Simulation summary

According to HSE, a Hf_Zr center in ZrSiO4 glass (remark: this method missed its lab check; a learned potential made the glass) has a standard deviation over sites of the vertical level above valence band (charge +1 to 0) of 0.25 eV.
At the HSE level, a S_O center in Al2HfO5 glass (remark: this method missed its lab check; a learned potential made the glass) shows a standard deviation over sites of the vertical level above valence band (charge +2 to +1) of 0.51 eV, a standard deviation over sites of the vertical level above valence band (charge +1 to 0) of 0.45 eV and a standard deviation over sites of the vertical level above valence band (charge 0 to +1) of 0.38 eV.
At the HSE level, an Ir_Zr center in ZrO2 glass (remark: this method missed its lab check; a learned potential made the glass) shows a standard deviation over sites of the vertical level above valence band (charge -3 to -2) of 0.47 eV.
According to HSE, S on O's site in amorphous WO3 (remark: this method missed its lab check; a learned potential made the glass) has a standard deviation over sites of the vertical level above valence band (charge +1 to +2) of 0.87 eV, a standard deviation over sites of the vertical level above valence band (charge +1 to 0) of 0.63 eV and a standard deviation over sites of the vertical level above valence band (charge 0 to +1) of 0.25 eV.
According to HSE, a Fe_Ta center in Ta2O5 glass (remark: this method missed its lab check; a learned potential made the glass) has a standard deviation over sites of the vertical level above valence band (charge 0 to -1) of 0.75 eV, a standard deviation over sites of the vertical level above valence band (charge -1 to -2) of 0.44 eV, a standard deviation over sites of the vertical level above valence band (charge -2 to -1) of 0.20 eV and a standard deviation over sites of the vertical level above valence band (charge -3 to -2) of 0.46 eV.
According to HSE, a Ta_Hf center in La2Hf2O7 glass (remark: this method missed its lab check; a learned potential made the glass) has a standard deviation over sites of the vertical level above valence band (charge 0 to +1) of 0.27 eV and a standard deviation over sites of the vertical level above valence band (charge -1 to 0) of 0.31 eV.
At the HSE level, a Hf_La center in LaAlO3 glass (remark: this method missed its lab check; a learned potential made the glass) shows a standard deviation over sites of the vertical level above valence band (charge 0 to +1) of 0.14 eV and a standard deviation over sites of the vertical level above valence band (charge -1 to 0) of 1.16 eV.
At the HSE level, a H_O center in Ga2O3 glass (remark: this method missed its lab check; a learned potential made the glass) shows a standard deviation over sites of the vertical level above valence band (charge 0 to +1) of 0.27 eV and a standard deviation over sites of the vertical level above valence band (charge -1 to 0) of 0.49 eV.
At the HSE level, electrons trapped by the film itself in La2O3 glass (remark: this method missed its lab check; a learned potential made the glass; only 2 of 6 sites gave a value) shows a standard deviation over sites of the vertical level above valence band (charge -1 to -2) of 0.07 eV.
According to HSE, a Cl_O center in TeO2 glass (remark: this method missed its lab check; a learned potential made the glass) has a standard deviation over sites of the vertical level above valence band (charge 0 to +1) of 0.40 eV and a standard deviation over sites of the vertical level above valence band (charge 0 to -1) of 0.44 eV.
According to HSE, interstitial H in amorphous GeO2 (remark: this method missed its lab check; a learned potential made the glass; often inside a band) has a standard deviation over sites of the vertical level above valence band (charge 0 to -1) of 0.15 eV.
According to HSE, an Al_i center in Sc2O3 glass (remark: this method missed its lab check; a learned potential made the glass) has a standard deviation over sites of the vertical level above valence band (charge +1 to +2) of 0.30 eV.
According to HSE, a H_O center in ZnSnO3 glass (remark: this method missed its lab check; a learned potential made the glass; only 2 of 6 sites gave a value) has a standard deviation over sites of the vertical level above valence band (charge 0 to +1) of 0.78 eV.